Calculated properties

r²SCAN+rVV10 gives Mg2Ni2Sn (space group Immm, No. 71) a unit cell volume of 163.8 Å³ and a number of formula units Z of 2.

r2SCAN gives Y2NiOsC4 (space group Pmm2, No. 25) a unit cell volume of 102.0 Å³, a number of atoms in the cell of 8 and a volume per atom of 12.75 Å³.

PET-MAD-S 1.6 (machine-learned potential) gives TaRh5 (space group P-62m, No. 189) a unit cell volume of 85.54 Å³ and a number of formula units Z of 1.

r2SCAN gives ordered Hf0.5Ti0.5Mn2Rh3 (space group C2/m, No. 12) a unit cell volume (24 atoms) of 351.6 Å³ and a volume per atom of 14.65 Å³.

r²SCAN+D3(BJ) gives rhombohedral SbI3 a unit cell volume (hexagonal axes, Z = 6) of 999.5 Å³.

PBE predicts that ordered Sn0.5Ge0.25Si0.25 (space group Cm, No. 8) has a unit cell volume (24 atoms) of 689.2 Å³ and a volume per atom of 28.72 Å³.

PBEsol gives Ti4MoCo (space group Cmmm, No. 65) a unit cell volume of 176.8 Å³ and a number of atoms in the cell of 12.

r2SCAN predicts that ZrPdAs (space group Pnma, No. 62) has a unit cell volume of 205.9 Å³ and a number of formula units Z of 4.

PBEsol predicts that Cs2BaMg2S4 (space group C2/m, No. 12) has a unit cell volume (18 atoms) of 550.0 Å³.

r²SCAN+U predicts that NaAgPuBr5 (space group C2/c, No. 15) has a unit cell volume of 1091 Å³, a number of atoms in the cell of 32 and a volume per atom of 34.08 Å³.

r2SCAN gives Zr6PdTe2 (space group P-62m) a unit cell volume (Z = 1) of 197.0 Å³.

LDA predicts that BiSbS3 (space group C2/m, No. 12) has a unit cell volume of 460.1 Å³, a number of formula units Z of 4 and a volume per atom of 23.01 Å³.

LDA gives ZrNiCuAl (space group P63mc, No. 186) a unit cell volume (Z = 2) of 114.0 Å³ and a volume per atom of 14.25 Å³.

HISS+SOC predicts that ScHfZr2 (space group P4/mmm, No. 123) has a unit cell volume of 94.90 Å³ and a number of atoms in the cell of 4.

r2SCAN predicts that Sc4Pd2AgIn (space group R-3m, No. 166) has a unit cell volume (hexagonal axes) of 467.2 Å³ and a number of formula units Z of 3.

PBEsol gives SiSn (space group R-3m) a unit cell volume (hexagonal axes) of 638.5 Å³ and a number of atoms in the cell of 24.